First-principles data

CaCu5-type GdCo$_{5}$ / GGA-PBEsol (remark: not the ground state) / unit cell volume 79.13 Å³ / number of atoms in the cell 6
N2 Na1 U1 [I4$_{1}$/amd] / GGA-PBE / unit cell volume 233.9 Å³ / number of atoms in the cell 16
I1 O6 Pb1 Sc1 [P312] / HISS / unit cell volume (Z = 1) 130.7 Å³
Ca4Ru8B7 [Pm] / r²SCAN / unit cell volume (19 atoms) 259.5 Å³ / volume per atom 13.66 Å³
B2 RuGa [Pm$\bar{3}$m] / PET-OMAD-S (machine-learned potential) / unit cell volume 26.68 Å³ / number of formula units Z 1 / volume per atom 13.34 Å³
K3 Ni1 O5 Si1 [P1] / r²SCAN+U / unit cell volume 354.4 Å³ / number of formula units Z 2
Ba1 Li9 Pd3 [C2/m] / r²SCAN / unit cell volume 479.7 Å³ / number of formula units Z 2
Mo3 O8 Zn2 [P6$_{3}$mc] / r²SCAN+D4 / unit cell volume (Z = 2) 283.1 Å³